Simulation summary

Calculations on KCd$_{2}$Hg$_{2}$Sb$_{3}$ (R-3m) with PET-MAD-S 1.6 (machine-learned potential) yield a cell volume V (hexagonal axes, 24 atoms) of 771.9 Å³.
Calculations on IrRhZnAl (P-43m) with PET-OMAD-S (machine-learned potential) yield a unit cell volume of 211.4 Å³, a number of formula units Z of 4 and a volume per atom of 13.21 Å³.
Calculations on parageorgbokiite (Cu$_{5}$O$_{2}$(SeO$_{3}$)$_{2}$Cl$_{2}$) with DFT (r2SCAN) yield a conventional cell volume (Z = 2) of 485.2 Å³.
With r²SCAN+rVV10, we obtain for CuInXeBr$_{4}$ (P-3) a cell volume of 1309 Å³ and a number of atoms in the cell of 42.
With DFT (r2SCAN), we obtain for Zr$_{2}$Se$_{2}$S (Immm) a volume of the conventional unit cell (Z = 2) of 221.8 Å³ and a volume per atom of 22.18 Å³.
With r²SCAN+rVV10, we obtain for Sr₄MgSiTe₂Se (No. 194) a volume of the conventional unit cell (Z = 2) of 577.4 Å³.
Calculations on Al$_{4}$As$_{3}$Bi (P3m1) with DFT-PBEsol yield a unit cell volume of 199.6 Å³ and a number of atoms in the cell of 8.
Calculations on Ca$_{2}$ZnBi$_{2}$ (Cmc2$_{1}$) with r²SCAN+rVV10 yield a cell volume (20 atoms) of 582.8 Å³.